| Crystal | Symmetry | System | Theory | Remark | Result | experimental value |
|---|---|---|---|---|---|---|
| Ca₂NCl | R3̄m, rhombohedral | - | r2SCAN | - | centre of the most intense infrared absorption band 318 cm^-1; integrated intensity of the strongest infrared absorption band 2006 km/mol; infrared intensity sum 2761 km/mol; ω_LO,max 519 cm^-1 | - |
| Ca4Zn | I4/mmm | - | r2SCAN | - | D(E_F) 1.04 per eV per atom | - |
| In6PAs4Sb | P3m1 | - | r2SCAN | - | minimum optical phonon frequency ω_min at the Γ point (imaginary modes negative) 26.36 cm^-1 | - |
| HgCr2S4 | Fd-3m | - | MS2 | - | calculated smallest direct gap 0.40 eV | optical gap = 1.4 eV (spinel, 298 K) |
| (101̄4) Zr₂NiAl₃ surface | R3̄m, rhombohedral | no spin | PBEsol | - | surface energy 2.1 J/m^2 | - |
| CaAg₈Te₆ | R3̄, rhombohedral | - | r²SCAN+rVV10 | - | bulk modulus B 30 GPa | - |
| CsLiSnTe₂ | C2/m, monoclinic | - | r²SCAN+rVV10 | - | barycentre of the filled part of the Te 5s band referenced to the valence band edge E_v -10.41 eV; 5p orbital population per Te atom (occupied states) 4.8; barycentre of the filled part of the Te 5p band referenced to the valence band edge E_v -1.65 eV | - |
| BaSrAuSb | F4̄3m, cubic | mobile holes (h⁺) | r²SCAN + spin-orbit coupling | The undoped crystal's own electrons and holes change the coefficient by 10 μV/K or more up to 10¹⁹ per cm³ at 900 K, and the second set's often at heavier doping and lower temperature too. Those values hang on the gap, and on giving electrons and holes the same relaxation time. r2SCAN usually makes a gap too narrow. HSE06 gives these bands a gap of 0.85 eV | peak thermoelectric power factor per relaxation time at room temperature 28 ×10¹⁰ W/(m K² s); peak thermoelectric power factor per relaxation time at 600 K 80 ×10¹⁰ W/(m K² s); peak thermoelectric power factor per relaxation time at 900 K 120 ×10¹⁰ W/(m K² s) | - |